Q: What does r2SCAN give for In₂TlZr₃ (P4/mmm, #123)?
A: The reflectance at 450 nm is 47 %, the reflectance at 550 nm is 45 %, the reflectance at 633 nm is 49 % and the reflectance at 650 nm is 50 %.

Q: What does r2SCAN give for SrIr3Cu2 (P6/mmm)?
A: The reflectance at 450 nm is 63 %, the reflectance at 550 nm is 64 %, the reflectance at 633 nm is 67 % and the reflectance at 650 nm is 68 %.

Q: What does r2SCAN give for La₂Pd₄Zn₅ (Fmmm, #69)?
A: The reflectance at 450 nm is 49 %, the reflectance at 550 nm is 49 %, the reflectance at 633 nm is 58 % and the reflectance at 650 nm is 60 %.

Q: What does r2SCAN give for AgAuBaIn (R3m, #160)?
A: The reflectance at 450 nm is 36 %, the reflectance at 550 nm is 56 %, the reflectance at 633 nm is 63 % and the reflectance at 650 nm is 64 %.

Task: estimate the r2SCAN result for B₂CPd₂Sr (I4/mmm, #139).
Answer: reflectance at 450 nm 44 %, reflectance at 550 nm 41 %, reflectance at 633 nm 40 % and reflectance at 650 nm 41 %

Task: estimate the r2SCAN result for AlAuCaIn (C2/m, #12).
Answer: reflectance at 450 nm 62 %, reflectance at 550 nm 55 %, reflectance at 633 nm 55 % and reflectance at 650 nm 55 %

Task: estimate the r2SCAN result for LaCu (Pm-3m).
Answer: reflectance at 450 nm 51 %, reflectance at 550 nm 49 %, reflectance at 633 nm 51 % and reflectance at 650 nm 52 %

Q: What does r2SCAN give for MgW2Ir3 (P4/mmm)?
A: The reflectance at 450 nm is 59 %, the reflectance at 550 nm is 59 %, the reflectance at 633 nm is 56 % and the reflectance at 650 nm is 56 %.

Task: estimate the r2SCAN result for Ir₆Sc₅Zr (Immm, #71).
Answer: reflectance at 450 nm 33 %, reflectance at 550 nm 45 %, reflectance at 633 nm 58 % and reflectance at 650 nm 59 %

Q: What does r2SCAN give for CaHfN₄Zr₂ (Imma, #74)?
A: The reflectance at 450 nm is 11 %, the reflectance at 550 nm is 39 %, the reflectance at 633 nm is 73 % and the reflectance at 650 nm is 75 %.

Q: What does r2SCAN give for Zn7Ga (Fm-3m)?
A: The reflectance at 450 nm is 72 %, the reflectance at 550 nm is 89 %, the reflectance at 633 nm is 95 % and the reflectance at 650 nm is 96 %.

Q: What does r2SCAN+rVV10 give for AsGe₃Te₃Y₈ (R-3m, #166)?
A: The reflectance at 450 nm is 34 %, the reflectance at 550 nm is 35 %, the reflectance at 633 nm is 39 % and the reflectance at 650 nm is 39 %.

Q: What does r2SCAN give for AuZn₁₅ (P-6m2, #187)?
A: The reflectance at 450 nm is 82 %, the reflectance at 550 nm is 77 %, the reflectance at 633 nm is 76 % and the reflectance at 650 nm is 75 %.

Q: What does r2SCAN+rVV10 give for TaSe5 (Cmcm)?
A: The reflectance at 450 nm is 31 %, the reflectance at 550 nm is 36 %, the reflectance at 633 nm is 43 % and the reflectance at 650 nm is 44 %.

Q: What does r2SCAN give for CaNiSi₃ (I4mm, #107)?
A: The reflectance at 450 nm is 55 %, the reflectance at 550 nm is 50 %, the reflectance at 633 nm is 50 % and the reflectance at 650 nm is 51 %.

Task: estimate the r2SCAN result for Mg3PtGa3Si2 (P-62m).
Answer: reflectance at 450 nm 60 %, reflectance at 550 nm 58 %, reflectance at 633 nm 62 % and reflectance at 650 nm 61 %

Q: What does r2SCAN give for C₃Hf₅Sn₂ (R-3m, #166)?
A: The reflectance at 450 nm is 47 %, the reflectance at 550 nm is 48 %, the reflectance at 633 nm is 49 % and the reflectance at 650 nm is 48 %.

Task: estimate the r2SCAN result for In₄Zn (I4/mmm, #139).
Answer: reflectance at 450 nm 92 %, reflectance at 550 nm 92 %, reflectance at 633 nm 92 % and reflectance at 650 nm 92 %

Q: What does r2SCAN give for Rh₂ZnZr (Fm-3m, #225)?
A: The reflectance at 450 nm is 49 %, the reflectance at 550 nm is 33 %, the reflectance at 633 nm is 54 % and the reflectance at 650 nm is 57 %.

Q: What does r2SCAN give for Al₂Mg (P6₃/mmc, #194)?
A: The reflectance at 450 nm is 85 %, the reflectance at 550 nm is 85 %, the reflectance at 633 nm is 86 % and the reflectance at 650 nm is 86 %.

Q: What does r2SCAN give for LaPtCuGa5 (Imm2)?
A: The reflectance at 450 nm is 61 %, the reflectance at 550 nm is 61 %, the reflectance at 633 nm is 61 % and the reflectance at 650 nm is 61 %.

Q: What does r2SCAN give for AlMg₂P₂Ru₅ (P4/mbm, #127)?
A: The reflectance at 450 nm is 39 %, the reflectance at 550 nm is 44 %, the reflectance at 633 nm is 41 % and the reflectance at 650 nm is 40 %.

Q: What does r2SCAN give for CaGaIn₃Ir (Pmma, #51)?
A: The reflectance at 450 nm is 59 %, the reflectance at 550 nm is 60 %, the reflectance at 633 nm is 60 % and the reflectance at 650 nm is 60 %.

Q: What does r2SCAN give for HgNi2S3 (P-3m1)?
A: The reflectance at 450 nm is 53 %, the reflectance at 550 nm is 48 %, the reflectance at 633 nm is 48 % and the reflectance at 650 nm is 48 %.